Computed values

| Crystal | Symmetry | Method | Crystallographic density Dx [g cm⁻³] | Formation energy with respect to competing phases [meV/atom] | Cohesive energy per atom [eV/atom] | Density of states at the Fermi energy [per eV per atom] |
|---|---|---|---|---|---|---|
| Co3B4 | No. 71 | r2SCAN | 6.86 | 137 | 5.64 | 0.31 |